DFT results

Within r²SCAN+rVV10, NpBrCl2 [Cc] is found to have a formation energy per atom of -2.21 eV per atom.

C5H9NO3S [P2_12_12_1] was studied in r²SCAN+rVV10, where its formation energy per atom equals -0.46 eV per atom.